Simulation summary

Task: estimate the r2SCAN+rVV10 result for chalcopyrite copper aluminium disulphide.
Answer: cell volume 290.4 Å³ and number of formula units Z 4

Q: What does r2SCAN give for diberyllium carbide (Fm-3m)?
A: The conventional cell volume (12 atoms) is 80.88 Å³.

Task: estimate the r2SCAN result for La3YIn4 (P4/mmm).
Answer: cell volume 238.4 Å³, number of formula units Z 1 and volume per atom 29.79 Å³

Task: estimate the r2SCAN result for Ta2CoB5 (Cmcm).
Answer: volume of the unit cell 281.6 Å³ and number of formula units Z 4

Task: estimate the PET-OMAD-S (machine-learned potential) result for AlCu (P3m1).
Answer: unit-cell volume (4 atoms) 53.92 Å³ and volume per atom 13.48 Å³

Task: estimate the r2SCAN result for titanium monoarsenide (P63/mmc).
Answer: conventional cell volume 138.2 Å³, number of formula units Z 4 and volume per atom 17.27 Å³

Q: What does HSE06 give for Ni2Cu2Zn3Sn (R-3m)?
A: The cell volume (hexagonal axes, 24 atoms) is 319.0 Å³.

Task: estimate the PBEsol result for In2GaAs3 (I-4m2).
Answer: unit cell volume 316.0 Å³, number of atoms in the cell 12 and volume per atom 26.33 Å³

Q: What does r2SCAN give for ordered BeZn1.5Cd0.5SeSTe (P1)?
A: The unit cell volume is 268.0 Å³, the number of atoms in the cell is 12 and the volume per atom is 22.34 Å³.

Q: What does r2SCAN give for SrSn2O5 (P42/mnm)?
A: The cell volume V is 251.4 Å³ and the number of atoms in the cell is 16.

Q: What does N12 give for HfZr2TaN4 (P3m1)?
A: The volume of the unit cell is 89.40 Å³ and the number of formula units Z is 1.

Task: estimate the PET-MAD-S 1.6 (machine-learned potential) result for NaYCdN2 (P-4m2).
Answer: conventional cell volume 100.4 Å³ and number of formula units Z 1

Q: What does PBE give for orthorhombic zinc silicon nitride?
A: The unit-cell volume (Z = 4) is 169.1 Å³.

Q: What does r2SCAN+rVV10 give for gamma-Sr2GeSe4?
A: The cell volume (Z = 4) is 804.4 Å³ and the volume per atom is 28.73 Å³.

Task: estimate the r2SCAN+U result for Ac2NiPdO6 (C2/m).
Answer: unit cell volume (20 atoms) 255.6 Å³

Q: What does PBE give for ordered Sr0.5Ca0.5PbO3 (Imm2)?
A: The volume of the unit cell is 309.2 Å³ and the number of atoms in the cell is 20.

Task: estimate the r2SCAN+rVV10 result for OsSe6 (P1).
Answer: unit cell volume (70 atoms) 1600 Å³

Task: estimate the r2SCAN+D4 result for hafnium(II) chloride (P63/mmc).
Answer: unit cell volume 127.0 Å³, number of formula units Z 2 and volume per atom 21.17 Å³

Q: What does PBE+U give for BaPbTi2O6 (Pmm2) (remark: doubtful: it relaxed to a cell whose proportions differ from the given one's by over 8%)?
A: The cell volume (Z = 1) is 130.7 Å³ and the volume per atom is 13.07 Å³.

Task: estimate the PET-OMat-S (machine-learned potential) result for tantalum monosulfide (Cm).
Answer: unit-cell volume (8 atoms) 132.3 Å³

Task: estimate the PBEsol result for CoNiSn2 (Pmm2).
Answer: unit-cell volume (4 atoms) 63.87 Å³ and volume per atom 15.97 Å³

Task: estimate the r2SCAN result for CaY3Zn4 (P4/mmm).
Answer: cell volume (Z = 1) 183.4 Å³ and volume per atom 22.93 Å³

Task: estimate the r2SCAN+U result for ZnNiSi2O6 (C2/c).
Answer: unit cell volume (Z = 4) 430.8 Å³ and volume per atom 10.77 Å³

Task: estimate the r2SCAN result for strontium hexafluoroplumbate(IV) (R-3).
Answer: volume of the unit cell (hexagonal axes) 325.0 Å³ and number of formula units Z 3

Task: estimate the rVV10 result for C16H12N8Se2 (P-1).
Answer: unit cell volume (Z = 1) 400.1 Å³

Task: estimate the r2SCANh result for Zn8PbGe3Si4P16 (I-4).
Answer: volume of the conventional unit cell 1268 Å³ and number of formula units Z 2

Q: What does PBE give for SiNH (P213)?
A: The cell volume is 113.6 Å³, the number of formula units Z is 4 and the volume per atom is 9.470 Å³.

Task: estimate the r2SCAN+D4 result for Li2AgBi (Pnma).
Answer: volume of the conventional unit cell (Z = 4) 308.5 Å³

Q: What does MACE-MPA-0 (machine-learned potential) give for Ca5MgSe6 (Cm)?
A: The unit cell volume (Z = 2) is 829.4 Å³ and the volume per atom is 34.56 Å³.

Q: What does PET-MAD-S 1.6 (machine-learned potential) give for FrPbBi (Imm2) (remark: doubtful: it relaxed to a cell whose proportions differ from the given one's by over 8%)?
A: The unit cell volume is 532.2 Å³ and the number of atoms in the cell is 12.

Q: What does HSE06 give for FePd (I41/amd)?
A: The volume of the conventional unit cell (8 atoms) is 112.8 Å³.

Q: What does MEAM (force field) give for MnFe2Ni (Pmmm)?
A: The cell volume (Z = 1) is 47.27 Å³.